First-principles data

formula	space group	method	remark	result
A-type praseodymium(III) oxide	P3̄m1	r²SCAN	-	high-frequency dielectric constant 4.42; ionic dielectric constant 16.4; refraction index 2.10; optical anisotropy Δn 0.034; normal-incidence reflectance below the band gap 0.126; electronic part of the polarisability (α_el) 10.2 Å³ per formula unit
NaBiS₂ (sodium bismuth sulfide)	R3̄m	r²SCAN	-	high-frequency dielectric constant 7.63; lowest zone-centre optical mode frequency 78 1/cm; ω_max(Γ) with LO–TO splitting 276 1/cm; mean polar phonon frequency 86 1/cm
SrFeN₃	Cmcm	r²SCAN+U and HSE06	has imaginary modes	high-frequency dielectric constant 7.89; refraction index 2.81; optical anisotropy Δn 0.956; normal-incidence reflectance below the band gap 0.226; electronic part of the polarisability (α_el) 11.9 Å³ per formula unit; highest infrared-active longitudinal optical mode frequency 1606 1/cm
LiAsF₆·H₂O	Imma	r²SCAN	-	high-frequency dielectric constant 1.96; ionic dielectric constant 2.71; refraction index 1.40; optical anisotropy Δn 0.011; normal-incidence reflectance below the band gap 0.028; electronic part of the polarisability (α_el) 6.90 Å³ per formula unit